Mg2AsN3 [Cc]; r2SCAN meta-GGA; volume of the unit cell 284.6 Å³; number of atoms in the cell 24; volume per atom 11.86 Å³